We ran PBEsol+DMFT on Ti$_5$Mo$_3$ (Im$\bar{3}$m) and found that its electronic specific-heat coefficient γ is 37.192 mJ/(mol K²).

When Dy$_2$NiSn$_6$ (Cmmm) is calculated with r2SCAN (remark: 4f levels left out), the E$_{hull}$ is 0.0 meV atom⁻¹, the density of states at the Fermi energy is 0.32 per eV per atom, the bare electronic specific heat coefficient γ is 6.75 mJ/(mol K²), the calculated density is 8.42 g/cm3 and the formation energy E$_f$ calculated with spin–orbit coupling (SOC) is -0.489 eV atom⁻¹.

When K3Cu2FeF9 (P-3m1) is calculated with r2SCAN+U, the E$_{hull}$ is 34 meV atom⁻¹, the density of states at the Fermi energy is 0.51 per eV per atom, the bare electronic specific heat coefficient γ is 18.0 mJ/(mol K²) and the calculated density is 3.91 g/cm3.

We ran PBEsol on GaP (gallium monophosphide) (P4$_2$/mnm) and found that its frequency of the lowest Γ-point optical mode (negative values denote imaginary frequencies) is 30.36 cm-1, its isotropically averaged linear thermal expansion coefficient (TEC) at room temperature is 4.571 ×10⁻⁶ K⁻¹, its mode-averaged Grüneisen parameter at room temperature is 0.606, its heat capacity at room temperature under constant pressure is 44.00 J/(mol K) and its entropy at 298.15 K is 54.04 J/(mol K). In the lab, GaP (F-43m) shows a Grüneisen parameter of 0.76 (high-temperature value, thermal expansion), a heat capacity of 43.2 J/(mol K) (300 K) and a standard entropy of 12.5 cal/(mol K) (298 K). In the lab, GaP (zincblende, F-43m) shows a linear thermal expansion coefficient of 5.3 10⁻⁶/K (300 K).

We ran PBEsol+DMFT on NbW2 (Cmmm) and found that its electronic specific-heat coefficient γ is 3.030 mJ/(mol K²).

When SrPdF$_5$ (C2/c) is calculated with r2SCAN, the C$_V$ at 50 K is 41.3 J/(mol K), the C$_V$ at 100 K is 86.1 J/(mol K), the C$_V$ at 200 K is 132.3 J/(mol K), the C$_V$ at 298 K is 151.2 J/(mol K), the C$_V$ at 600 K is 168.0 J/(mol K) and the C$_V$ at 1000 K is 172.2 J/(mol K).

When amorphous Ge–Zn–Al–O (19.6 at.% Ge, 15.7 at.% Zn, 3.9 at.% Al and 60.8 at.% O) is calculated with r2SCAN+rVV10 (remark: a learned potential made the glass), the vibrational entropy (300 K) is 2.35 k_B per atom and the zero point energy E$_{ZP}$ is 73.5 meV atom⁻¹.

When Nb$_2$CSe$_2$ (P$\bar{3}$m1) is calculated with PBEsol+DMFT, the electronic specific-heat coefficient γ is 2.665 mJ/(mol K²).

We ran PBEsol+DMFT on Sc$_3$Ti$_5$N$_8$ (R$\bar{3}$m) and found that its electronic specific-heat coefficient γ is 11.33 mJ/(mol K²).

When HfAg$_2$Zn$_9$ (R$\bar{3}$m) is calculated with r2SCAN, the E$_{hull}$ is 66 meV atom⁻¹, the E$_{coh}$ is 2.17 eV atom⁻¹, the density of states at the Fermi energy is 0.30 per eV per atom, the bare electronic specific heat coefficient γ is 8.4 mJ/(mol K²), the calculated density is 8.98 g/cm3 and the formation energy E$_f$ calculated with spin–orbit coupling (SOC) is -0.058 eV atom⁻¹.

We ran PBEsol+DMFT on Ru$_2$ZrN (Cmmm) and found that its electronic specific-heat coefficient γ is 7.076 mJ/(mol K²).

We ran r2SCAN on Ca$_5$AgGa$_2$ (I4/mcm) and found that its E$_{hull}$ is 15 meV atom⁻¹, its E$_{coh}$ is 2.74 eV atom⁻¹, its density of states at the Fermi energy is 0.70 per eV per atom, its bare electronic specific heat coefficient γ is 13.20 mJ/(mol K²) and its calculated density is 3.16 g/cm3.

When Fe$_4$Ge (I4/m) is calculated with r2SCAN, the E$_{hull}$ is 36 meV atom⁻¹, the E$_{coh}$ is 4.54 eV atom⁻¹, the density of states at the Fermi energy is 0.54 per eV per atom, the bare electronic specific heat coefficient γ is 6.40 mJ/(mol K²) and the calculated density is 8.09 g/cm3.

When ordered W$_{0.5}$Mo$_{0.5}$SeS (P$\bar{3}$m1) is calculated with r2SCAN+rVV10, the S$_{vib}$ at 50 K is 5.4 J/(mol K), the S$_{vib}$ at 100 K is 20.1 J/(mol K), the S$_{vib}$ at 200 K is 51.9 J/(mol K), the S$_{vib}$ at 298 K is 76.5 J/(mol K), the S$_{vib}$ at 600 K is 125.4 J/(mol K) and the S$_{vib}$ at 1000 K is 162.6 J/(mol K).

When Sc3PdCu8 (P3m1) is calculated with r2SCAN, the E$_{hull}$ is 22 meV atom⁻¹, the E$_{coh}$ is 4.24 eV atom⁻¹, the density of states at the Fermi energy is 0.62 per eV per atom, the bare electronic specific heat coefficient γ is 17.5 mJ/(mol K²) and the calculated density is 7.35 g/cm3.

When the Co$_3$NiSiGe (100) surface (Pmn2$_1$) (3.7 Å thick) is calculated with PBEsol+DMFT, the electronic specific-heat coefficient γ is 71.10 mJ/(mol K²).

When NiAu2GeO4 (P2/m) is calculated with r2SCAN+U, the C$_V$ at 50 K is 34.4 J/(mol K), the C$_V$ at 100 K is 71.2 J/(mol K), the C$_V$ at 200 K is 126.4 J/(mol K), the C$_V$ at 298 K is 156.0 J/(mol K), the C$_V$ at 600 K is 186.4 J/(mol K) and the C$_V$ at 1000 K is 194.4 J/(mol K).

We ran r2SCAN on Sc3MgIn4 (I4/mmm) and found that its E$_{hull}$ is 23 meV atom⁻¹, its E$_{coh}$ is 3.40 eV atom⁻¹, its density of states at the Fermi energy is 0.47 per eV per atom, its bare electronic specific heat coefficient γ is 8.96 mJ/(mol K²) and its calculated density is 5.80 g/cm3.

We ran r2SCAN+rVV10 on LaAg$_3$(CN)$_6$·3H$_2$O (P6$_3$/mcm) and found that its C$_V$ at 50 K is 123 J/(mol K), its C$_V$ at 100 K is 230 J/(mol K), its C$_V$ at 200 K is 370 J/(mol K), its C$_V$ at 298 K is 430 J/(mol K), its C$_V$ at 600 K is 495 J/(mol K) and its C$_V$ at 1000 K is 538 J/(mol K).

We ran r2SCAN on Sr$_2$Rh$_2$Ga$_3$ (C2/m) and found that its E$_{hull}$ is 46 meV atom⁻¹, its E$_{coh}$ is 3.94 eV atom⁻¹, its density of states at the Fermi energy is 0.38 per eV per atom, its bare electronic specific heat coefficient γ is 6.37 mJ/(mol K²) and its calculated density is 6.56 g/cm3.

We ran PBEsol+DMFT on Ru3NiAl4 (Cmmm) (-0.8% uniaxial strain along [001]) and found that its electronic specific-heat coefficient γ is 8.952 mJ/(mol K²).

When amorphous GeAsSe (atomic ratio Ge:As:Se = 5:11:84) is calculated with r2SCAN+rVV10 (remark: a learned potential made the glass), the vibrational entropy (300 K) is 5.22 k_B per atom and the zero point energy E$_{ZP}$ is 25.3 meV atom⁻¹.

We ran r2SCAN on Sc2Co (I4/mmm) and found that its E$_{hull}$ is 0.0 meV atom⁻¹, its E$_{coh}$ is 4.50 eV atom⁻¹, its density of states at the Fermi energy is 0.40 per eV per atom, its bare electronic specific heat coefficient γ is 2.82 mJ/(mol K²) and its calculated density is 4.31 g/cm3.

When NaPdHg (Imma) is calculated with r2SCAN, the E$_{hull}$ is 0.0 meV atom⁻¹, the E$_{coh}$ is 2.20 eV atom⁻¹, the density of states at the Fermi energy is 0.26 per eV per atom, the bare electronic specific heat coefficient γ is 1.86 mJ/(mol K²), the calculated density is 8.85 g/cm3 and the formation energy E$_f$ calculated with spin–orbit coupling (SOC) is -0.341 eV atom⁻¹.

We ran r2SCAN on Ba$_2$Bi$_2$Si$_4$O$_{13}$ (C2/c) and found that its S$_{vib}$ at 50 K is 46 J/(mol K), its S$_{vib}$ at 100 K is 136 J/(mol K), its S$_{vib}$ at 200 K is 300 J/(mol K), its S$_{vib}$ at 298 K is 435 J/(mol K), its S$_{vib}$ at 600 K is 731 J/(mol K) and its S$_{vib}$ at 1000 K is 979 J/(mol K).

When Cu$_2$CdSiSe$_2$S$_2$ (C2) is calculated with r2SCAN, the C$_V$ at 50 K is 62.4 J/(mol K), the C$_V$ at 100 K is 116.8 J/(mol K), the C$_V$ at 200 K is 164.8 J/(mol K), the C$_V$ at 298 K is 181.6 J/(mol K), the C$_V$ at 600 K is 194.4 J/(mol K) and the C$_V$ at 1000 K is 197.6 J/(mol K).

We ran r2SCAN on Ti2S3 (P21/m) and found that its E$_{hull}$ is 23 meV atom⁻¹, its E$_{coh}$ is 5.26 eV atom⁻¹, its density of states at the Fermi energy is 0.28 per eV per atom, its bare electronic specific heat coefficient γ is 3.35 mJ/(mol K²) and its calculated density is 3.56 g/cm3. As measured, Ti2S3 (phase not stated) has a density of 3.673 g/cm³ (298 K).

We ran r2SCAN+rVV10 on ordered Sb$_2$Se$_{1.5}$S$_{1.5}$ (Pmc2$_1$) and found that its S$_{vib}$ at 50 K is 32.5 J/(mol K), its S$_{vib}$ at 100 K is 81.0 J/(mol K), its S$_{vib}$ at 200 K is 151.5 J/(mol K), its S$_{vib}$ at 298 K is 198.0 J/(mol K), its S$_{vib}$ at 600 K is 283.0 J/(mol K) and its S$_{vib}$ at 1000 K is 346.0 J/(mol K).

When Ba$_6$AgGa$_2$ (Immm) is calculated with r2SCAN, the E$_{hull}$ is 57 meV atom⁻¹, the E$_{coh}$ is 2.53 eV atom⁻¹, the density of states at the Fermi energy is 0.81 per eV per atom, the bare electronic specific heat coefficient γ is 17.28 mJ/(mol K²) and the calculated density is 4.52 g/cm3.

When amorphous Zn–In–Sn–O (24.3 at.% Zn, 16.3 at.% In, 3.5 at.% Sn and 55.8 at.% O) is calculated with r2SCAN+rVV10 (remark: a learned potential made the glass), the vibrational entropy (300 K) is 2.77 k_B per atom and the zero point energy E$_{ZP}$ is 59.0 meV atom⁻¹.

When hafnium tin carbide MAX phase (Hf2SnC) is calculated with r2SCAN, harmonic, at constant volume, the harmonic heat capacity C$_V$ at 298 K (r2SCAN) is 86.0 J/(mol K).

We ran PBEsol+DMFT on TcPdO$_4$ (P2$_1$/c) (-1.5% biaxial strain parallel to (001)) and found that its electronic specific-heat coefficient γ is 13.248 mJ/(mol K²).